First-principles data

## trigonal Li2ThBi2 (#164)
DFT (PBEsol) results
unit cell volume (5 atoms): 137.9 Å³
volume per atom: 27.58 Å³

## trigonal AlGa5N6 (#156)
PET-MAD-S 1.6 (machine-learned potential) results
unit cell volume (Z = 1): 134.6 Å³

## monoclinic ordered Sb1.5As2.5Ga0.5Al0.5 (#8)
DFT (PBEsol) results
unit cell volume (20 atoms): 449.9 Å³

## monoclinic SnSi2O6 (#5)
DFT (PBEsol) results
unit cell volume (Z = 2): 254.2 Å³

## rhombohedral BaMg2V2O8 (#148)
DFT (r2SCAN) results
unit cell volume (hexagonal axes, Z = 3): 499.2 Å³
volume per atom: 12.80 Å³

## cubic perovskite strontium hafnium oxide
DFT-LDA results
unit cell volume: 67.41 Å³
number of formula units Z: 1

## monoclinic ThZrTiO6 (#8)
DFT (PBEsol) results
unit cell volume: 244.7 Å³
number of atoms in the cell: 18

## scheelite-type KTcO4 (I41/a)
DFT (PBEsol) results
unit cell volume (Z = 4): 401.6 Å³

## monoclinic ordered InSe0.5S0.5 (#8)
r²SCAN+D3(BJ) results
unit cell volume (8 atoms): 203.2 Å³

## tetragonal ordered HgS0.5Se0.25Te0.25 (#115)
DFT-LDA results
unit cell volume: 222.2 Å³
number of atoms in the cell: 8
volume per atom: 27.77 Å³

## tetragonal V3Cr2OsSi2 (#115)
DFT (r2SCAN) results
unit cell volume (8 atoms): 101.9 Å³

## rhombohedral YInO3 (yttrium indate) (#148)
DFT (r2SCAN) results
unit cell volume (hexagonal axes, Z = 6): 409.5 Å³